crystal & space group & case & theory & result \\
\hline
C2H6N4O4PRb & Fdd2 & - & r²SCAN+rVV10 & vibrational contribution to the entropy at 50 K 27 J/(mol K); vibrational contribution to the entropy at 100 K 77 J/(mol K); vibrational contribution to the entropy at 200 K 164 J/(mol K); vibrational contribution to the entropy at 298 K 238 J/(mol K); vibrational contribution to the entropy at 600 K 418 J/(mol K); vibrational contribution to the entropy at 1000 K 590 J/(mol K) \\
Sr4LaMn5O13 & P2/m & - & r²SCAN+U & convex hull distance ΔE$_{hull}$ 41 meV per atom; DOS(E$_F$) 0.06 per eV per atom; band value of the electronic specific heat coefficient 3.2 mJ/(mol K²); volumetric mass density 5.59 g/cc \\
SrNiRuGe$_2$ & I$\bar{4}$m2 & - & PBEsol+DMFT & electronic heat capacity coefficient 4.325 mJ/(mol K²) \\
Mg$_7$NiSi$_4$O$_{16}$ & P$\bar{1}$ & - & r²SCAN+U & vibrational contribution to the entropy at 50 K 8 J/(mol K); vibrational contribution to the entropy at 100 K 56 J/(mol K); vibrational contribution to the entropy at 200 K 218 J/(mol K); vibrational contribution to the entropy at 298 K 381 J/(mol K); vibrational contribution to the entropy at 600 K 767 J/(mol K); vibrational contribution to the entropy at 1000 K 1098 J/(mol K) \\
MgCd$_2$S$_3$ & Cmc2$_1$ & - & r²SCAN & constant-volume heat capacity at 50 K 43.2 J/(mol K); constant-volume heat capacity at 100 K 82.2 J/(mol K); constant-volume heat capacity at 200 K 123.0 J/(mol K); constant-volume heat capacity at 298 K 136.2 J/(mol K); constant-volume heat capacity at 600 K 146.4 J/(mol K); constant-volume heat capacity at 1000 K 148.2 J/(mol K) \\
CrTi$_2$HfN$_4$ & Cm & - & PBEsol+DMFT & electronic heat capacity coefficient 12.688 mJ/(mol K²) \\
LuNi$_4$Ga & F$\bar{4}$3m & - & PBEsol+DMFT & electronic heat capacity coefficient 15.150 mJ/(mol K²) \\
TiRhPtPd & P-1 & - & PBEsol+DMFT & electronic heat capacity coefficient 9.080 mJ/(mol K²) \\
Ti$_2$ZnN MAX phase & - & - & r²SCAN & convex hull distance ΔE$_{hull}$ 39 meV per atom; cohesive energy E$_c$ 5.05 eV atom⁻¹; DOS(E$_F$) 0.47 per eV per atom; band value of the electronic specific heat coefficient 4.44 mJ/(mol K²); volumetric mass density 5.59 g/cc \\
BaRh$_2$Sn & Pmmn & - & PBEsol+DMFT & electronic heat capacity coefficient 7.024 mJ/(mol K²) \\
Ti2Co4GeAl & P4/mmm & - & PBEsol+DMFT & electronic heat capacity coefficient 38.184 mJ/(mol K²) \\
Cu2ZnGeTe4 & I-42m & - & r²SCAN+rVV10 & vibrational contribution to the entropy at 50 K 51.2 J/(mol K); vibrational contribution to the entropy at 100 K 130.4 J/(mol K); vibrational contribution to the entropy at 200 K 246.4 J/(mol K); vibrational contribution to the entropy at 298 K 321.6 J/(mol K); vibrational contribution to the entropy at 600 K 458.4 J/(mol K); vibrational contribution to the entropy at 1000 K 559.2 J/(mol K) \\
NdPaO4 & Fd-3m & - & first-order quasi-harmonic phonons in HSE06 (with r²SCAN's k-mesh correction) & HSE06 direction-averaged linear CTE at room temperature 9.8 10⁻⁶/K; mean linear thermal expansion coefficient from 300 to 1000 K calculated with HSE06 10.9 10⁻⁶/K; Grüneisen γ (300 K, HSE06) 2.37; HSE06 thermal pressure coefficient at room temperature 5.80 MPa/K; Reuss bulk modulus B$_R$ at room temperature (HSE06) 193.8 GPa; constant-pressure heat capacity C$_p$ at room temperature (HSE06) 123.6 J/(mol K) \\
RhAg$_4$ & I4/m & uniaxially strained by +2.4% along [001] & PBEsol+DMFT & electronic heat capacity coefficient 6.550 mJ/(mol K²) \\
Pt$_4$AgPdGe$_2$ & Cm & - & PBEsol+DMFT & electronic heat capacity coefficient 6.960 mJ/(mol K²) \\
Ca$_3$Pd$_5$Al$_2$ & P4/mbm & - & r²SCAN & convex hull distance ΔE$_{hull}$ 91 meV per atom; cohesive energy E$_c$ 4.13 eV atom⁻¹; DOS(E$_F$) 0.48 per eV per atom; band value of the electronic specific heat coefficient 11.2 mJ/(mol K²); volumetric mass density 6.04 g/cc \\